First-principles data

| compound | space group | system | theory | remark | result |
|---|---|---|---|---|---|
| ordered MoTe1.5Se0.5 | Pm | - | r2SCAN+rVV10 | - | elastic constant C11 158 GPa; elastic constant C12 50.3 GPa; elastic constant C13 18.6 GPa; elastic constant C22 107 GPa; elastic constant C23 18.8 GPa; elastic constant C33 26.8 GPa |
| Tl3BiNp2S6 | C2/m | - | r2SCAN+rVV10 | - | energy above hull (E_hull) 24 meV/atom; cohesion energy 4.32 eV atom⁻¹; volumetric mass density 7.60 g/cc; heat of formation with spin-orbit effects included -1.035 eV atom⁻¹ |
| In2AsS | P4/mmm | - | r2SCAN with the coupling to phonons | - | Sommerfeld constant γ from r2SCAN 3.13 mJ/(mol K²) |
| YScO3(100) [Pnma]/CuInS2(110) [I-42d] junction | - | - | r2SCAN+rVV10 with HSE06 band edges | - | valence-band edge of the film above that of the substrate -2.50 eV; conduction-band edge of the film above that of the substrate 2.61 eV |
| MoRu3B8 | Pmm2 | spin-orbit: if heavy | r2SCAN with the coupling to phonons | - | r2SCAN electronic specific heat coefficient γ, including any spin-orbit correction 8.98 mJ/(mol K²) |
| ordered IrAsSe0.75S0.25 | R3 | - | DFT-PBEsol | - | θ_D^el 406.0 K |
| Ce3Pm4YN8 | R-3m | - | DFT (r2SCAN) | - | heat of formation -1.73 eV atom⁻¹ |
| antiperovskite La3AlN | Pm-3m | Ge substituting for Al, 1 in 8 | MACE-MPA-0 (machine-learned potential) | - | substitutional energy -0.76 eV |
| CrThSe3 | Pnma | - | DFT (r2SCAN) | - | absolute value of eQV_zz/h at the thorium nucleus 1563 MHz; highest Th NQR frequency 455 MHz |
| CoAuO3 | P-1 | no spin | r2SCAN+U | - | atomic volume 11.3 Å^3/atom |
| delafossite silver indium oxide | R-3m | V_Ag | r2SCAN with HSE06 band edges | - | number of unpaired electrons (q = 0) 1; number of unpaired electrons (q = -1) 0.00 |
| Al2PN | P-3m1 | - | DFT (r2SCAN) | - | net spin moment 0.00 Bohr magnetons per atom |
| Li3CoO4 | Cmmm | - | SevenNet-l3i5 (machine-learned potential) | not the ground state | minimum optical phonon frequency ω_min at the Γ point (imaginary modes negative) 150.8 cm^-1 |
| HfOs2 | P63/mmc | - | DFT (r2SCAN) | - | atomic volume 16.5 Å^3/atom |
| Ni2Si(001) [Pnma]/HfO2(110) [Pca2_1] stack | - | - | r2SCAN+rVV10 | - | minimum interfacial distance 1.74 Å; dipole-induced potential shift at the interface 1.65 eV |
| Ta2V3Sn | P6_3/mmc | - | DFT (r2SCAN) | - | ρλ figure of merit along the worst transport axis 14.0 ×10⁻¹⁶ Ω m² |